orthorhombic Sc3PS2 [Immm, No. 71] | r2SCAN | difference in reflectivity between polarization directions at a wavelength of 633 nm: 3 points | mean imaginary relative permittivity ε″ due to interband transitions in the 800–2500 nm range: 6.3 | average 700–1350 nm optical absorption per particle volume for a small spherical nanoparticle in water: 23.3 μm² per μm³ | average 400–700 nm optical absorption per particle volume for a small spherical nanoparticle in water: 18.0 μm² per μm³